First-principles data

Task: estimate the r²SCAN result for Ag₂₁Cd₃Si₇BO₃₂ in R3.
Answer: volume 13 Å³/atom

Q: What does r2SCAN+rVV10 give for a-Al₃₂La₈O₆₀ (remark: a learned potential made the glass; this method failed its lab check; its conductivities tend to be low)?
A: The Allen-Feldman thermal conductivity (600 K) is 1.26 W/(m K).

Task: estimate the HSE result for ErCu3Se3 in P-31m (remark: 4f levels left out).
Answer: theoretical least direct gap 2.01 eV

Q: What does r²SCAN give for SrMgAl₄ in P6/mmm?
A: The density is 2.711 g/cm³, the mean distance to the nearest neighbour is 2.857 Å, the lattice constant a is 4.611 Å, the lattice constant c is 7.313 Å and the mean distance from the Al site to its 10 nearest neighbours is 3.034 Å.

Task: estimate the r²SCAN result for CaMgAl in Imma.
Answer: reflectance (450 nm) 57 %, reflectance (550 nm) 65 %, reflectance (633 nm) 70 % and reflectance (650 nm) 69 %

Q: What does HSE give for I vacancy in TaI2Cl2 in Immm (site 4j at 0.5 0 0.19)?
A: The transition level above valence band (+2/+1) is 0.09 eV, the transition level below conduction band (+2/+1) is 1.91 eV, the transition level above valence band (+1/0) is 1.70 eV and the transition level below conduction band (+1/0) is 0.30 eV.

Q: What does r2SCAN+rVV10 give for Au₂SnO₄ in P1̄?
A: The energy of formation is -0.8 eV/atom.

Q: What does r²SCAN give for La₃Pd₂PtSn₃ in P6̄2m?
A: The unscreened plasma energy of free electrons is 1.92 eV, the least unscreened plasma energy over polarisations is 1.42 eV, the lowest plasmon is 13.03 eV, the sunlight absorbed by an opaque piece is 47 %, the daylight through a 10 nm film is 22 % and the width of hyperbolic range is 0.01 eV.